Simulation summary

| formula | symmetry | case | functional | remark | result |
|---|---|---|---|---|---|
| MgHfO3 | R-3 | element: O | harmonic phonons in HSE06 (as a correction to r2SCAN's) | - | ω_upper/ω_lower of the lowest phonon gap (HSE06, 1 if none) 1; HSE06 zero-point energy 67.7 meV atom⁻¹; HSE06 vibrational entropy S_vib at 298 K 90.0 J/(mol K); isochoric phonon heat capacity at 298 K (harmonic, HSE06 hybrid functional) 95.0 J/(mol K); O-projected mean phonon frequency ⟨ω⟩ from HSE06 451 cm⁻¹; ⟨F⟩_O (HSE06) 213 N/m |
| non-crystalline In₁₈.₆Sn₁₇.₉O₆₃.₆ | - | - | r2SCAN+rVV10 | a learned potential made the glass | vibrational entropy S_vib at room temperature 2.53 k_B per atom; phonon zero-point energy 64.7 meV atom⁻¹ |
| Ca₂Co₂GeC | Immm, no. 71 | - | r²SCAN | - | energy above the convex hull 66 meV atom⁻¹; cohesive energy (E_coh) 4.49 eV/atom; density of states at the Fermi level 0.18 per eV per atom; Sommerfeld parameter γ from the bare DOS at E_F 2.58 mJ/(mol K²); density ρ 4.46 g/cm3 |
| NiCu₄ (110) | I4/m, no. 87 | 4.0 Å thin film | PBEsol+DMFT | - | electronic heat capacity coefficient 10.590 mJ/(mol K²) |
| LuFeC₂ | P4/nmm, no. 129 | - | PBEsol+DMFT | - | electronic heat capacity coefficient 22.604 mJ/(mol K²) |
| Ni₂AuSn₄ | R3̄m, no. 166 | +1.2% (112̄0) biaxial strain | PBEsol+DMFT | - | electronic heat capacity coefficient 7.238 mJ/(mol K²) |
| Ca3AgSn3Bi2 | P-62m | - | r2SCAN+rVV10 | - | energy above the convex hull 64 meV atom⁻¹; cohesive energy (E_coh) 3.36 eV/atom; density of states at the Fermi level 0.44 per eV per atom; Sommerfeld parameter γ from the bare DOS at E_F 9.36 mJ/(mol K²); density ρ 6.57 g/cm3; formation energy per atom including spin-orbit coupling -0.545 eV/atom |
| Gd₂AuGe | Amm2, no. 38 | - | r²SCAN | - | energy above the convex hull 1 meV atom⁻¹; cohesive energy (E_coh) 4.74 eV/atom; density of states at the Fermi level 0.56 per eV per atom; Sommerfeld parameter γ from the bare DOS at E_F 5.28 mJ/(mol K²); density ρ 9.95 g/cm3; formation energy per atom including spin-orbit coupling -0.921 eV/atom |
| Sc₅Mg₃ | P4/mmm, no. 123 | - | r²SCAN | - | energy above the convex hull 5 meV atom⁻¹; cohesive energy (E_coh) 3.19 eV/atom; density of states at the Fermi level 0.59 per eV per atom; Sommerfeld parameter γ from the bare DOS at E_F 11.20 mJ/(mol K²); density ρ 2.58 g/cm3 |
| CdGe₂O₅ | P1̄, no. 2 | - | r²SCAN | - | vibrational entropy at 50 K 10.4 J/(mol K); vibrational entropy at 100 K 38.4 J/(mol K); vibrational entropy at 200 K 98.4 J/(mol K); vibrational entropy at 298 K 151.2 J/(mol K); vibrational entropy at 600 K 267.2 J/(mol K); vibrational entropy at 1000 K 364.0 J/(mol K) |
| NbTi₃ | I4/mmm, no. 139 | - | r²SCAN | - | lowest Γ-point phonon frequency excluding acoustic modes (imaginary reported as negative) 128.0 cm⁻¹; average linear CTE at room temperature 6.160 ppm/K; macroscopic Grüneisen parameter at room temperature 0.928; isobaric heat capacity C_p at room temperature 99.72 J/(mol K); standard entropy at 298.15 K 145.96 J/(mol K) |
| Ca₅Ag₄Al | P4/mmm, no. 123 | - | r²SCAN | - | energy above the convex hull 42 meV atom⁻¹; cohesive energy (E_coh) 2.81 eV/atom; density of states at the Fermi level 0.63 per eV per atom; Sommerfeld parameter γ from the bare DOS at E_F 15.0 mJ/(mol K²); density ρ 4.35 g/cm3 |
| Zr₃TaFe₈ | R3m, no. 160 | - | r²SCAN | - | energy above the convex hull 16 meV atom⁻¹; cohesive energy (E_coh) 5.35 eV/atom; density of states at the Fermi level 0.62 per eV per atom; Sommerfeld parameter γ from the bare DOS at E_F 17.4 mJ/(mol K²); density ρ 8.59 g/cm3; formation energy per atom including spin-orbit coupling -0.156 eV/atom |
| Sr₂Mo₃As₃ | P6̄m2, no. 187 | - | r²SCAN | - | energy above the convex hull 0.0 meV atom⁻¹; cohesive energy (E_coh) 4.41 eV/atom; density of states at the Fermi level 0.12 per eV per atom; Sommerfeld parameter γ from the bare DOS at E_F 2.32 mJ/(mol K²); density ρ 6.31 g/cm3 |
| NiTi₂Te₄ | C2/m, no. 12 | - | r²SCAN | - | energy above the convex hull 92 meV atom⁻¹; cohesive energy (E_coh) 3.95 eV/atom; density of states at the Fermi level 0.47 per eV per atom; Sommerfeld parameter γ from the bare DOS at E_F 7.84 mJ/(mol K²); density ρ 6.76 g/cm3; formation energy per atom including spin-orbit coupling -0.640 eV/atom |
| TiTaHfAl₅ | P4/mmm, no. 123 | - | PBEsol+DMFT | - | electronic heat capacity coefficient 9.120 mJ/(mol K²) |
| Ba5Pd2Bi | I4/mcm | - | r²SCAN | - | energy above the convex hull 37 meV atom⁻¹; cohesive energy (E_coh) 3.25 eV/atom; density of states at the Fermi level 0.85 per eV per atom; Sommerfeld parameter γ from the bare DOS at E_F 16.00 mJ/(mol K²); density ρ 6.02 g/cm3; formation energy per atom including spin-orbit coupling -0.661 eV/atom |
| RuCo₃ (112̄0) | P6̄m2, no. 187 | 6.4 Å thin film | PBEsol+DMFT | - | electronic heat capacity coefficient 88.44 mJ/(mol K²) |
| Ag₂SeS | Cm, no. 8 | - | r²SCAN | - | energy above the convex hull 55 meV atom⁻¹; cohesive energy (E_coh) 2.86 eV/atom; density of states at the Fermi level 0.30 per eV per atom; Sommerfeld parameter γ from the bare DOS at E_F 2.88 mJ/(mol K²); density ρ 6.55 g/cm3 |
| VPd14Ag | P4/mmm | - | r²SCAN | - | energy above the convex hull 20 meV atom⁻¹; cohesive energy (E_coh) 4.15 eV/atom; density of states at the Fermi level 1.16 per eV per atom; Sommerfeld parameter γ from the bare DOS at E_F 43.7 mJ/(mol K²); density ρ 11.45 g/cm3 |
| La₈CuAg₂ | C2/m, no. 12 | - | r²SCAN | - | energy above the convex hull 12 meV atom⁻¹; cohesive energy (E_coh) 3.85 eV/atom; density of states at the Fermi level 0.91 per eV per atom; Sommerfeld parameter γ from the bare DOS at E_F 23.8 mJ/(mol K²); density ρ 6.79 g/cm3 |
| Ga₃Te₄ | P4̄3m, no. 215 | - | r2SCAN+rVV10, harmonic | - | upper bound over lower bound of the lowest forbidden phonon frequency range (DFT-r2SCAN, 1 if there is none) 1.48; zero-point energy (r2SCAN) 20.6 meV atom⁻¹; phonon entropy at 298 K calculated with r2SCAN 321.3 J/(mol K) |
| Ba₃Al₂Si₂ | Immm, no. 71 | - | r²SCAN | - | Cv (T = 50 K) 67.2 J/(mol K); Cv (T = 100 K) 117.6 J/(mol K); Cv (T = 200 K) 154.0 J/(mol K); Cv (T = 298 K) 164.5 J/(mol K); Cv (T = 600 K) 172.2 J/(mol K); Cv (T = 1000 K) 173.6 J/(mol K) |
| TiV₂O₇ | Pa3̄, no. 205 | - | r2SCAN, harmonic, at constant volume | - | C_v (r2SCAN, harmonic, T = 298 K) 183 J/(mol K) |